compound & space group & method & volume of the unit cell (4 atoms) [Å³] \\
\hline
delta′-LiAl3 & Pm-3m & r2SCAN meta-GGA & 63.88 \\